First-principles data

HSE06 gives a (0 0 1) slab of tetragonal KNaPrNbO5 [P4/nmm] (terminated by a half-occupied layer of K over O, from the bulk band edges) (remark: 4f levels left out) a surface ionization potential of 5.14 eV. r²SCAN+rVV10 gives a (1 1 0) slab of orthorhombic ordered Hg0.5Zn0.5Se [Pna21] (terminated by Hg over Se, from the bulk band edges) a surface ionization potential of 5.67 eV. r²SCAN+rVV10 predicts that the (001) surface of CsAsSe3 [P21] has a surface ionization potential of 5.42 eV. r²SCAN predicts that the (010) surface of NaDyTi2O6 [Pmn21] (remark: 4f levels left out) has a surface ionization potential of 6.96 eV. HSE06 gives a (2 0 -1) slab of monoclinic C6H8Cl2CuN2 [C2/m] (terminated by Cl over 2 H, from the bulk band edges) a surface ionization potential of 8.08 eV. r²SCAN gives a (1 0 0) slab of orthorhombic LaScSe3 [Pnma] a surface ionization potential of 5.68 eV. r²SCAN predicts that the (010) surface of RbVO3 [Pbcm] (17.0 Å film) has a surface ionization potential of 6.47 eV. HSE06 predicts that a (1 1 0) slab of monoclinic BaGaSbO5 [C2/c] (terminated by O over Ba, from the bulk band edges) has a surface ionization potential of 6.92 eV. r²SCAN gives the (001) surface of LiAl5Te8 [P-42m] a surface ionization potential of 4.08 eV. r²SCAN+rVV10 gives the (001) surface of C26H36Cd2N2S6 [P-1] (ending in S (out of CS) over H, CdH2 (out of CdCH6), C, 2 C, C, HS, 2 C, 2 C, HS, H, C, 2 C, C, CdCH6, H, CS and CNH2, from the bulk band edges) a surface ionization potential of 5.13 eV. r²SCAN predicts that a (1 0 0) slab of orthorhombic lithium imide [Pnma] has a surface ionization potential of 3.47 eV. r²SCAN+rVV10 gives a (0 1 0) slab of triclinic Hg2(H4TeO6)(H6TeO6)·2H2O [P-1] (terminated by O over H (out of HO), H, O (out of HO), O, H (out of HO), H2Te, O (out of HO) and O, from the bulk band edges) a surface ionization potential of 6.55 eV. r²SCAN predicts that a (1 0 2) slab of tetragonal Ba2TmCu3O6 [P4/mmm] (terminated by O over Cu (out of CuO), O and Ba, from the bulk band edges) (remark: 4f levels left out) has a surface ionization potential of 4.04 eV. HSE06 gives a (1 0 0) slab of tetragonal NaPrTiO4 [P4/nmm] (terminated by NaPrTiO4 over NaPrTiO4, from the bulk band edges) (remark: 4f levels left out) a surface ionization potential of 5.82 eV. HSE06 gives a (0 0 1) slab of tetragonal LiBeP [P4/nmm] (terminated by Li over P, from the bulk band edges) a surface ionization potential of 3.38 eV. HSE06 gives the (110) surface of CuCr2O4 [I41/amd] (ending in 2 O over 2 Cr, from the bulk band edges) a surface ionization potential of 6.24 eV. r²SCAN predicts that a (1 0 0) slab of triclinic Ba4LuYGa2O10 [P-1] has a surface ionization potential of 3.14 eV. r²SCAN+rVV10 gives a (1 0 0) slab of monoclinic Hg2SnS2Br2 [P21/c] (terminated by Br over SnS, from the bulk band edges) a surface ionization potential of 5.87 eV. r²SCAN gives a (10-10) slab of 6H-zinc sulfide (terminated by a half-occupied layer of ZnS over ZnS, from the bulk band edges) a surface ionization potential of 6.38 eV. Experiment gives ZnS (phase not stated) a surface ionisation energy of 7.5 eV (photothreshold). HSE06 gives the (001) surface of KNa2FeO3 [Pnma] (ending in 2 Na over O, from the bulk band edges) a surface ionization potential of 2.57 eV. r²SCAN predicts that a (01-12) slab of rhombohedral scandium carbodiimide [R-3c] has a surface ionization potential of 6.62 eV. HSE06 predicts that a (2 1 0) slab of orthorhombic Gd2GeO5 [Pnma] (terminated by 3 O over 2 O, from the bulk band edges) has a surface ionization potential of 7.04 eV. r²SCAN+D4 gives the (0001) surface of Lu2SiBr2 [P-3m1] a surface ionization potential of 4.48 eV. HSE06 gives a (1 0 0) slab of orthorhombic Al3PAs2 [Cmc21] (film 11.9 angstroms in thickness) a surface ionization potential of 6.02 eV.